First-principles data

1. full-Heusler Fe₂VSi: DFT (PBE) E_f -0.49 eV atom⁻¹
2. ThAuAs in Pnma: r²SCAN+rVV10 E_f -0.86 eV atom⁻¹
3. WTaGe₂Si₂ in P4mm: DFT-LDA E_f -0.29 eV atom⁻¹
4. LuIrH₃ in Pm-3m: DFT (PBE) E_f -0.39 eV atom⁻¹
5. Pt3InAl2 in P6/mmm: r2SCAN meta-GGA E_f -0.83 eV atom⁻¹
6. ScIrAs in Pnma: DFT (PBE) E_f -0.95 eV atom⁻¹
7. Zr₃In₄ in P4/mbm: r2SCAN meta-GGA E_f -0.24 eV atom⁻¹
8. Li₇Fe₂O₂Cl₉ in Immm: r2SCAN meta-GGA E_f -1.86 eV atom⁻¹